DFT results

Formula  Symmetry  Functional  Result
Zn$_2$CaGe$_2$  C2/m  r2SCAN meta-GGA  unit-cell volume (10 atoms) 191.2 Å³
W$_2$Zn$_3$CdPb$_2$O$_{12}$  I4$_1$/acd  r2SCAN+U  unit-cell volume 2102 Å³; number of formula units Z 8
CsLiN$_2$H$_4$  P6$_2$22  r2SCAN+rVV10  unit-cell volume 277.2 Å³; number of formula units Z 3
tetragonal perovskite strontium zirconate  -  r2SCAN meta-GGA  unit-cell volume (20 atoms) 279.2 Å³
K4HfSe4  P-43m  HSE06 hybrid DFT  unit-cell volume (Z = 1) 335.1 Å³
Mn$_3$Ti$_5$  P4/mmm  PET-OMat-S (machine-learned potential)  unit-cell volume 114.3 Å³; number of formula units Z 1
ordered CdSnP$_{0.5}$As$_{1.5}$  C2  PET-OMat-S+D3(BJ) (machine-learned potential)  unit-cell volume 440.2 Å³; number of atoms in the cell 16
Hf$_3$Sc$_2$C$_2$N$_3$  I4/mmm  r2SCAN meta-GGA  unit-cell volume (Z = 2) 238.0 Å³